First-principles data

Formula & Symmetry & Method & Result \\
\hline
Ag2AlSiO4 & P1 & r2SCAN & total magnetic moment 0.00 μB per formula unit \\
Zr5TiN6 (zirconium titanium nitride) & C2/m & r2SCAN & net moment m per formula unit 0.00 μB \\